DFT results

## Ba₂GeTe₂Se₂ (space group P2₁/m, no. 11), Sb incorporated on the Ge sublattice (Sb(Ge))
DFT-HSE06 results
E(+/0) - E_VBM: 0.64 eV
E_CBM - E(+/0): 0.91 eV
E(0/-) - E_VBM: 0.90 eV
E_CBM - E(0/-): 0.65 eV

## monoclinic sodium antimony disulfide, Sb self-interstitial (Sbᵢ)
DFT-HSE06 results
remark: further charges may be stable
E(0/-) - E_VBM: 0.74 eV
E_CBM - E(0/-): 0.84 eV